[DFT-r2SCAN] In2CuZr6 in P-62m: L* = 77, CIELAB a* = 1, b* value = 4, metric chroma C*ab = 4
[DFT-PBEsol] W6O15N in Pm: crystallographic density Dx = 7.68 g cm⁻³, energy above the lowest-energy combination of other phases = 36 meV per atom, density of states at the Fermi energy = 0.27 per eV per atom
[DFT (LDA)] Mg2C (magnesium methanide) in Fm-3m, +2.25% equibiaxial strain in (110), other strain components zero: lowest zone-center optical phonon frequency (negative if imaginary) = 352.5 cm⁻¹, ⟨ε∞⟩ = 8.800, n∞ (orientational average) = 2.966
[DFT-r2SCAN] Mg2Y3La in P4/mmm: atomic volume = 30.4 Å3/atom